Calculated properties

With r²SCAN+U, we obtain for SrV<sub>3</sub>O<sub>7</sub> (No. 62) (at 600 K) a median speed (heat carriers along the worst direction) of 1.8 km/s and a median lifetime (heat carriers along the worst direction) of 2.3 ps. With r²SCAN+rVV10, we obtain for Ba<sub>2</sub>SrGa<sub>2</sub>As<sub>4</sub> (No. 12) (at 300 K) a median speed (heat carriers along the worst direction) of 1.4 km/s and a median lifetime (heat carriers along the worst direction) of 12 ps. With r²SCAN+U, we obtain for Mn<sub>3</sub>Ga<sub>2</sub>O<sub>8</sub> (No. 12) (at 300 K) a median speed (heat carriers along the best direction) of 3.1 km/s and a median lifetime (heat carriers along the best direction) of 14 ps. Calculations on AlSiAsSe (No. 156) (at 300 K) with r²SCAN+rVV10 yield a median speed (heat carriers along the worst direction) of 1.3 km/s and a median lifetime (heat carriers along the worst direction) of 77 ps. With r²SCAN+rVV10, we obtain for CsDyCdTe<sub>3</sub> (No. 63) (at 300 K) a median speed (heat carriers along the best direction) of 1.1 km/s and a median lifetime (heat carriers along the best direction) of 12 ps. With r²SCAN+rVV10, we obtain for La4N2Te2Se (C2/m) (at 600 K) a median speed (heat carriers along the worst direction) of 1.4 km/s and a median lifetime (heat carriers along the worst direction) of 5.9 ps. With r2SCAN, we obtain for CaRh<sub>3</sub>B<sub>2</sub> (No. 191) (at 600 K) a median speed (heat carriers along the worst direction) of 2.0 km/s and a median lifetime (heat carriers along the worst direction) of 4.4 ps. With r²SCAN+rVV10, we obtain for Ba<sub>2</sub>ZnSnS<sub>5</sub> (No. 36) (at 600 K) a median speed (heat carriers along the worst direction) of 1.8 km/s and a median lifetime (heat carriers along the worst direction) of 14 ps.